First-principles data

Task: estimate the r2SCAN with HSE06 band edges result for a v(H) center in thallium formate (TlHCO2) in Pnna, No. 52 (at the chemical potentials of the host's decomposition phases).
Answer: formation energy with Fermi level in mid gap 0.90 eV

Task: estimate the r2SCAN with HSE06 band edges result for a v(Se) center in Ag2Al2SeS3 in C2, No. 5 (under the most favorable growth conditions for the defect).
Answer: formation energy with Fermi level in mid gap 2.28 eV

Q: What does r2SCAN with HSE06 band edges give for a Si(Al) center in Ruddlesden-Popper SrLa2Al2O7 (under the most favorable growth conditions for the defect) (remark: further charges may be stable)?
A: The formation energy with Fermi level in mid gap is 0.13 eV.

Task: estimate the r2SCAN+rVV10 with HSE06 band edges result for a N(S) center in BaTb2S4 in Pnma, No. 62 (4c site (0.08, 0.25, 0.58), most favorable growth conditions for this defect) (remark: further charges may be stable).
Answer: formation energy with Fermi level in mid gap 1.70 eV

Q: What does r2SCAN with HSE06 band edges give for a Li(i) center in beta-cesium sulfate (under the most favorable growth conditions for the defect) (remark: further charges may be stable)?
A: The formation energy with Fermi level in mid gap is 0.99 eV.

Q: What does r2SCAN with HSE06 band edges give for a H(i) center in hexagonal Al4SiC4 (under the most favorable growth conditions for the defect)?
A: The formation energy with Fermi level in mid gap is 1.24 eV.

Q: What does r2SCAN with HSE06 band edges give for a La(Cu) center in LaCuSe2 in P21/c, No. 14 (under the most favorable growth conditions for the defect)?
A: The formation energy with Fermi level in mid gap is 3.55 eV.

Task: estimate the r2SCAN with HSE06 band edges result for a Sr(Ag) center in wurtzite-kesterite Ag2ZnSiS4 (2a position (0, 0.15, 0), optimal growth conditions for forming this defect) (remark: further charges may be stable).
Answer: formation energy with Fermi level in mid gap 1.23 eV

Q: What does r2SCAN with HSE06 band edges give for a Mg(i) center in MgPd2PtO6 in Cmmm, No. 65 (at the chemical potentials of the host's decomposition phases) (remark: further charges may be stable)?
A: The formation energy with Fermi level in mid gap is 4.10 eV.

Task: estimate the r2SCAN with HSE06 band edges result for O vacancy in LiAlSi2O6 in C2/c (site 8f at 0.13 0.27 0.7, in the growth that favours it most) (remark: further charges may be stable).
Answer: formation energy with Fermi level in mid gap 1.56 eV

Q: What does r2SCAN with HSE06 band edges give for Al on Mg's site in Mg2InSbN4 in Pmn21 (in equilibrium with the phases into which the crystal would decompose)?
A: The formation energy with Fermi level in mid gap is -0.15 eV.

Task: estimate the r2SCAN with HSE06 band edges result for Sn on In's site in In3GaP4 in P-43m (in the growth that favours it most).
Answer: formation energy with Fermi level in mid gap -0.05 eV

Task: estimate the r2SCAN with HSE06 band edges result for an In(Al) center in ordered In0.5Al0.5N in Pmc21, No. 26 (at the chemical potentials of the host's decomposition phases).
Answer: formation energy with Fermi level in mid gap 0.28 eV

Task: estimate the r2SCAN+rVV10 with HSE06 band edges result for Sr on In's site in zinc-blende InP in F-43m (in the growth that favours it most).
Answer: formation energy with Fermi level in mid gap 2.33 eV

Q: What does r2SCAN+rVV10 with HSE06 band edges give for F on S's site in 2H-MoSeS in P63mc (in the growth that favours it most)?
A: The formation energy with Fermi level in mid gap is 1.47 eV.

Q: What does r2SCAN+rVV10 with HSE06 band edges give for a Cr(Sb) center in stibnite antimony trisulfide (4c site (0.35, 0.25, 0.96), most favorable growth conditions for this defect)?
A: The formation energy with Fermi level in mid gap is 0.86 eV.

Q: What does r2SCAN with HSE06 band edges give for F on O's site in ZnTa2O6 in Pbcn (site 8d at 0.22 0.46 0.57, in the growth that favours it most)?
A: The formation energy with Fermi level in mid gap is -1.03 eV.

Task: estimate the r2SCAN with HSE06 band edges result for a Cl(O) center in Y2ZnO4 in C2/m, No. 12 (4i site at (0.3, 0, 0.93), under the growth conditions most favorable for the defect).
Answer: formation energy with Fermi level in mid gap 0.67 eV

Task: estimate the r2SCAN with HSE06 band edges result for a C(P) center in zuktamrurite (iron diphosphide) (under the most favorable growth conditions for the defect) (remark: further charges may be stable).
Answer: formation energy with Fermi level in mid gap 3.33 eV

Q: What does r2SCAN with HSE06 band edges give for Er on Li's site in Li2Ti6O13 in C2/m (in the growth that favours it most) (remark: further charges may be stable)?
A: The formation energy with Fermi level in mid gap is -1.65 eV.

Task: estimate the r2SCAN with HSE06 band edges result for an In(Si) center in Ti2Pt2SnSi in Pm, No. 6 (1b (0.62 0.5 0.37), allowed μi giving the lowest defect E_form).
Answer: formation energy with Fermi level in mid gap -0.26 eV

Q: What does r2SCAN with HSE06 band edges give for a Si(Al) center in ordered Ga0.2Al0.8P in Imm2, No. 44 (4d position, fractional coordinates 0, 0.4, 0, optimal growth conditions for forming this defect)?
A: The formation energy with Fermi level in mid gap is -0.10 eV.

Q: What does r2SCAN with HSE06 band edges give for a H(i) center in Ag2InGaS4 in I-4, No. 82 (under the most favorable growth conditions for the defect)?
A: The formation energy with Fermi level in mid gap is 1.20 eV.

Task: estimate the r2SCAN with HSE06 band edges result for interstitial H in BaCu2SnS4 in P3121 (in the growth that favours it most).
Answer: formation energy with Fermi level in mid gap 1.59 eV